Computed values

Nb2TiVS8 in Cm | DFT (LDA) | magnetic moment per formula unit 0.00 μB
Hg2Au3In3Te8 in P-4 | r2SCAN+rVV10 | magnetic moment per formula unit 0.00 μB
Rh4Co in #87 | DFT-HSE06 (remark: another spin order may be lower) | magnetic moment per formula unit 4.04 μB
Fe4Ce2SiP3 in #99 | DFT-r2SCAN (remark: the magnetic order is undecided) | magnetic moment per formula unit 1.13 μB
CuRh(SO4)2 in C2/m | DFT-r2SCAN | magnetic moment per formula unit 0.00 μB
MgCoO(PO4) in P-1 | r2SCAN+U | magnetic moment per formula unit 0.00 μB
ThCaSi3 in #63 | r2SCAN+rVV10 | magnetic moment per formula unit 0.00 μB
A15 Mo3Sn in Pm-3n | DFT-r2SCAN | magnetic moment per formula unit 0.00 μB
VMgO2 in #83 | DFT-HSE06 | magnetic moment per formula unit 0.00 μB
SrC2 (strontium carbide) in #205 | r2SCAN+rVV10 | magnetic moment per formula unit 0.00 μB
MoSc3N4 in #217 | DFT-HSE06 | magnetic moment per formula unit 0.00 μB
K2SiH6 (potassium hexahydridosilicate) in #164 | DFT-r2SCAN | magnetic moment per formula unit 0.00 μB
NiFe3 in #123 | DFT-PBEsol | magnetic moment per formula unit 8.31 μB
Ga2Rb3As2 in #166 | vdW-DF-cx | magnetic moment per formula unit 0.00 μB
Tl3CsF4 in #6 | DFT-r2SCAN | magnetic moment per formula unit 0.00 μB
PuIn2 in Fd-3m | DFT-PBEsol (remark: another spin order may be lower) | magnetic moment per formula unit 5.87 μB
Mo3BN5 in #8 | DFT-r2SCAN | magnetic moment per formula unit 0.24 μB
AlPt2Mg in #225 | DFT-r2SCAN | magnetic moment per formula unit 0.00 μB
CuScSi in #189 | DFT-r2SCAN | magnetic moment per formula unit 0.00 μB
Ir2YO6 in #162 | DFT-r2SCAN | magnetic moment per formula unit 0.00 μB
FeMoB2 in #26 | DFT-PBE (remark: another spin order may be lower) | magnetic moment per formula unit 1.51 μB
Ti6Zr3SbO20 in #1 | DFT-r2SCAN | magnetic moment per formula unit 0.00 μB
Ga2Ge2O7 in #2 | DFT-r2SCAN | magnetic moment per formula unit 0.00 μB
AuNaCO3 in #62 | DFT-r2SCAN | magnetic moment per formula unit 0.00 μB